{"compound": "InGa₃O₆", "space_group": "Cm, no. 8", "method": "MACE-MPA-0 (machine-learned potential)", "unit cell volume [Å³]": 244.9, "number of formula units Z": 2}
{"compound": "SrSnF₄", "space_group": "P4/nmm, no. 129", "method": "r²SCAN+rVV10", "unit cell volume (Z = 2) [Å³]": 183.8}
{"compound": "TlPb₂O₂Cl₃", "space_group": "C2/m, no. 12", "method": "r²SCAN+rVV10", "unit cell volume (Z = 2) [Å³]": 360.5}
{"compound": "Na₂InAlS₄", "space_group": "I-4, no. 82", "method": "r²SCAN+rVV10", "unit cell volume [Å³]": 382.1, "number of formula units Z": 2}
{"compound": "Sr2AlBiO6", "space_group": "P4/mmm", "method": "GGA-PBE", "unit cell volume (10 atoms) [Å³]": 137.4}
{"compound": "NaZnSb", "space_group": "P4/nmm, no. 129", "method": "GGA-PBEsol", "unit cell volume (Z = 2) [Å³]": 142.9}
{"compound": "hexagonal Gd₂O₃", "space_group": "P-3m1, no. 164", "method": "GGA-PBE", "unit cell volume (5 atoms) [Å³]": 72.34, "volume per atom [Å³]": 14.47}
{"compound": "InAlN₂", "space_group": "R3m, no. 160", "method": "PET-MAD-S 1.6+D3(BJ) (machine-learned potential)", "unit cell volume (hexagonal axes) [Å³]": 153.3, "number of formula units Z": 3}